Formula  Space group  Method  ω_max(Γ) in HSE06 without LO-TO splitting [1/cm]  Raman scattering efficiency of the strongest peak above 50 cm⁻¹ (HSE06) [10⁻⁹ per cm and steradian]  sum of HSE06 scattering efficiencies of all Raman peaks above 50 cm⁻¹ excluding longitudinal optical phonons [10⁻⁹ per cm and steradian]  Fraction of the total integrated Raman intensity in the strongest peak (HSE06) [%]  ω of the strongest Raman mode in HSE06 [1/cm]
MnMgO₃  R3̄, no. 148  HSE06  708  456.7  1038.1  44  708